First-principles data

compound & space group & method & E_coh (SOC) [eV/atom] \\
\hline
Ca3WO6 & P21/c & DFT-r2SCAN & 6.14 \\
CIrRh2Y & P4/mmm, tetragonal & DFT-r2SCAN & 6.18 \\